Crystal	Symmetry	Method	Result	experimental value
wurtzite ZnS	P63mc	PET-OMAD-S (machine-learned potential)	minimum optical phonon frequency ω_min at the Γ point (imaginary modes negative) 71.43 cm^-1; mean coefficient of linear thermal expansion at T = 300 K 8.506 ppm/°C; basal-plane linear expansion coefficient α⊥ at 300 K 8.646 ppm/°C; αc at 300 K 8.227 ppm/°C; thermodynamic Grüneisen parameter γth at 300 K 0.984; isobaric heat capacity at 300 K 45.34 J/(mol K)	linear thermal expansion coefficient = 6.2 10⁻⁶/K (wurtzite 2H, 298 K, average coefficient); ZnS (phase not stated): Grüneisen parameter = 0.63 (298 K), heat capacity = 11 cal/(mol K)
Ca2Pd2Mg	Immm	PET-OMAD-S (machine-learned potential)	minimum optical phonon frequency ω_min at the Γ point (imaginary modes negative) 91.18 cm^-1; mean coefficient of linear thermal expansion at T = 300 K 14.53 ppm/°C; thermodynamic Grüneisen parameter γth at 300 K 1.373; isobaric heat capacity at 300 K 121.05 J/(mol K); entropy (298.15 K) 184.75 J/(mol K)	-